PrNiGa in Pnma by r²SCAN => SC gap with 4f magnetism ignored 0.21 meV, pairing gap spread in the absence of 4f magnetic moments 41 %, London penetration depth λL without 4f magnetic moments 88 nm, superconducting coherence length without 4f magnetic moments 190 nm, renormalized Sommerfeld coefficient γ0(1 + λep) 6.6 mJ/(K² mol of formula units), total density of states at EF (spin up + spin down) 0.60 per eV per atom